Formula & Space group & System & Functional & Remark & Result & lab value \\
\hline
hafnon (hafnium orthosilicate) & - & pair made of B replacing Si and N replacing O & DFT-HSE06 & - & transition level above valence band (-1/-2) 3.54 eV; transition level below conduction band (-1/-2) 3.70 eV & - \\
Ag$_2$SiO$_5$ & #2 & - & DFT-r2SCAN & - & energy of formation -1.10 eV/atom & - \\
AlBa$_3$O$_4$F & #62 & temperature: 300 & Boltzmann equation in PET-MAD, on a structure that the potential relaxed and DFT didn't & - & share of the lattice thermal conductivity that is tunnelling between modes at 300 K by the Boltzmann equation in a learned potential 26.96 %; share of the heat-carrying phonons' scattering that is by four-phonon collisions at 300 K by the Boltzmann equation in a learned potential 7.5 %; free path beyond which half of the heat is carried at 300 K by the Boltzmann equation in a learned potential 12.6 nm; lattice thermal conductivity along a at 300 K by the Boltzmann equation in a learned potential 1.36 W/(m K); lattice thermal conductivity along b at 300 K by the Boltzmann equation in a learned potential 1.35 W/(m K); lattice thermal conductivity along c at 300 K by the Boltzmann equation in a learned potential 1.26 W/(m K) & - \\
cesium nickel palladium fluoride (Cs$_2$Ni$_3$PdF$_{12}$) & #166 & - & r2SCAN+U & - & magnetisation 0.084 T & - \\
PdLa$_4$SeS$_2$ & #10 & - & DFT-PBEsol & - & density of states within about 0.4 eV of the Fermi level 0.611 states/eV per atom & - \\
Y$_3$K$_4$SbSe$_8$ & #166 & T/K = 600 & r2SCAN+rVV10 & - & frequency below which heat is carried (50%) 52 cm-1; frequency below which heat is carried (90%) 131 cm-1 & - \\
Cd$_3$PCl$_3$ & #164 & - & DFT-HSE06 & - & calculated band gap 2.92 eV & Cd3PCl3 (phase not stated): optical gap = 2.7 eV (UV-visible absorption) \\
Ti$_2$Pd$_2$LiAg intermetallic & #38 & - & DFT-r2SCAN & - & lowest optical phonon at the zone centre (negative if imaginary) -28.65 cm⁻¹ & - \\
AgMoO2(PO4) & P21/c & N on O's site, site 4e at 0.04 0.16 0.76, in the growth that favours it most & r2SCAN with HSE06 band edges & - & formation energy with Fermi level at valence band top (charge -1) 5.00 eV & - \\
BaTe$_4$O$_9$ & #15 & - & PBE+D3 & - & energy of formation -1.40 eV/atom & - \\
Sc3TeCl7 & P3m1 & - & r2SCAN+rVV10 & - & distance to the next valence band 0.00 eV & - \\
MgZrCo intermetallic & #63 & - & EAM (force field) & doubtful: it relaxed to a cell whose proportions differ from the given one's by over 8% & lowest optical phonon at the zone centre (negative if imaginary) 96.17 cm⁻¹ & - \\
sodium strontium arsenide (NaSrAs) & #189 & electron transport & HSE06 with spin–orbit coupling & - & highest power factor over relaxation time (300 K) 1.9 ×10¹⁰ W/(m K² s); highest power factor over relaxation time (600 K) 7.3 ×10¹⁰ W/(m K² s); highest power factor over relaxation time (900 K) 16 ×10¹⁰ W/(m K² s) & - \\
strontium tungsten nitride (Sr$_3$W$_2$N$_6$) & #139 & (001) slab, N-terminated, with Sr beneath & DFT-r2SCAN & - & surface energy 0.58 J/m2 & - \\
BeS (beryllium sulphide) & #164 & - & rMGGAC & - & calculated band gap 4.46 eV & BeS (F-43m): band gap = 5.5 eV \\
TlHF$_2$ & #166 & under uniaxial strain of -1% in the [0001] direction & DFT-PBEsol & - & lowest optical phonon at the zone centre (negative if imaginary) 76.35 cm⁻¹; mean electronic relative permittivity 2.463; long-wavelength refractive index (mean over directions) 1.569; birefringence (extraordinary less ordinary index) -0.032 & - \\